First-principles data

Sc3VO6 (space group No. 148)
functional: derived from displacements and Berry phases for the dielectric response (r²SCAN+U)
average frequency ω_avg of the polar lattice vibrations: 376 cm-1